At the PBEsol level, rutile SnO2 (space group P42/mnm) shows a unit-cell volume of 73.28 Å³ and a number of formula units Z of 2.
According to HSE06, GeB4O7 (space group Pmn21) has a unit-cell volume of 198.2 Å³ and a number of atoms in the cell of 24.
According to r2SCAN+D3(BJ), C6H8B2Te4 (space group P-1) has a unit-cell volume (Z = 1) of 330.6 Å³.
According to r2SCAN, Mn2Fe5SiB2 (space group P4/mbm) has a unit-cell volume of 202.2 Å³ and a number of formula units Z of 2.
At the r2SCAN+rVV10 level, Bi3Se4 (space group R-3m) shows a unit-cell volume (hexagonal axes, 21 atoms) of 610.7 Å³.
At the HSEsol level, InAg16Ca7Te16 (space group P-3m1) shows a unit-cell volume of 1063 Å³, a number of formula units Z of 1 and a volume per atom of 26.58 Å³.
According to PET-OMat-S (machine-learned potential), AlGaN2 (space group P3m1) has a unit-cell volume of 89.50 Å³ and a number of formula units Z of 2.
At the CHGNet 0.3.0 (machine-learned potential) level, face-centered cubic nickel shows a unit-cell volume of 43.00 Å³, a number of atoms in the cell of 4 and a volume per atom of 10.75 Å³.
According to LDA, t-hafnia has a unit-cell volume (Z = 2) of 63.41 Å³.
At the MACE-MPA-0 (machine-learned potential) level, Bi4Sn3CdCu4 (space group P-43m) shows a unit-cell volume (12 atoms) of 296.1 Å³ and a volume per atom of 24.67 Å³.
At the PBE level, cobalt triantimonide skutterudite shows a unit-cell volume of 757.8 Å³, a number of formula units Z of 8 and a volume per atom of 23.68 Å³.
According to PBE+U, Al3GaCoGd (space group Pmma) has a unit-cell volume (12 atoms) of 206.6 Å³ and a volume per atom of 17.22 Å³.